{"formula": "Al5P3Te3", "sg": "Cc", "xc": "r2SCAN meta-GGA", "unit cell volume [Å³]": 1104, "number of atoms in the cell": 44}
{"formula": "Ge2BiGaS5", "sg": "P3m1", "xc": "rev-vdW-DF2", "remark": "doubtful: it relaxed to a cell whose proportions differ from the given one's by over 8%", "unit-cell volume (Z = 1) [Å³]": 194.0}
{"formula": "NaLi2F3", "sg": "P-3m1", "xc": "GGA-PBEsol", "conventional cell volume (Z = 1) [Å³]": 56.94, "volume per atom [Å³]": 9.490}
{"formula": "Mg2ZrSiO6", "sg": "R3", "xc": "GGA-PBE", "volume of the conventional unit cell (hexagonal axes) [Å³]": 307.7, "number of atoms in the cell": 30}